Calculated properties

orthorhombic V8NaS10 [#25] by r2SCAN -> cell volume 330.4 Å³, number of formula units Z 1
InSbTe2S [Cm] by SCAN+rVV10 -> cell volume (Z = 4) 592.2 Å³
cubic Pd2NaH [#227] by MACE-MPA-0 (machine-learned potential) -> cell volume 524.7 Å³, number of formula units Z 8
LiRhIn2 [Fm-3m] by PBEsol -> cell volume (Z = 4) 266.4 Å³
monoclinic C10H6Cu3N16O4 [#14] by r2SCAN+rVV10 -> cell volume (78 atoms) 844.7 Å³
hexagonal Mg3YSi2 [#191] by PBEsol -> cell volume 121.0 Å³, number of formula units Z 1
orthorhombic Ti3O4 [#65] by r2SCAN -> cell volume 142.4 Å³, number of atoms in the cell 14, volume per atom 10.17 Å³
tetragonal Al2AgTe4 [#111] by HSE06 -> cell volume (7 atoms) 223.8 Å³
Ba2CrTaO6 [Fm-3m] by r2SCAN (remark: not the ground state) -> cell volume 522.8 Å³, number of formula units Z 4
tetragonal Al4Ba [#139] by PET-MAD-S 1.6 (machine-learned potential) -> cell volume 236.1 Å³, number of atoms in the cell 10
tetragonal TiLaSb2 [#129] by r2SCAN+rVV10 -> cell volume 212.6 Å³, number of formula units Z 2
tetragonal PdKCsH4 [#119] by r2SCAN -> cell volume 310.3 Å³, number of formula units Z 2, volume per atom 22.16 Å³
trigonal Sn2Co4Fe3 [#164] by PBEsol -> cell volume (Z = 1) 113.8 Å³
hexagonal WTaC2 [#187] by PBEsol -> cell volume (4 atoms) 49.45 Å³
Sr6N2OF3 [C2/m] by SevenNet-0 (machine-learned potential) -> cell volume (24 atoms) 457.3 Å³, volume per atom 19.05 Å³
Ca4Zr3O10 [I4/mmm] by r2SCAN -> cell volume (34 atoms) 479.8 Å³, volume per atom 14.11 Å³
tetragonal InNaTe2 [#140] by r2SCANh -> cell volume (Z = 4) 508.0 Å³, volume per atom 31.75 Å³
Na4Ag2I5Cl [C2/m] by PBEsol -> cell volume 710.1 Å³, number of atoms in the cell 24, volume per atom 29.59 Å³
Li2HgGeO4 [C2221] by PBE -> cell volume 423.9 Å³, number of formula units Z 4
BaRhIrSi2 [I-4m2] by LDA -> cell volume (10 atoms) 191.4 Å³, volume per atom 19.14 Å³
monoclinic NbW2Ta [#6] by PBEsol -> cell volume 65.86 Å³, number of formula units Z 1
rhombohedral NaNCO [#148] by PET-MAD-S 1.6 (machine-learned potential) -> cell volume (hexagonal axes, 72 atoms) 1265 Å³
hexagonal Ir3YSi2 [#191] by r2SCAN -> cell volume (Z = 1) 96.66 Å³, volume per atom 16.11 Å³
AgMg2GaO4 [I-42m] by optPBE-vdW -> cell volume (Z = 2) 209.5 Å³